First-principles data

## KRb2Ag3Sb2 (space group R-3m)
DFT (r2SCAN) results
unit-cell volume (hexagonal axes, Z = 3): 801.0 Å³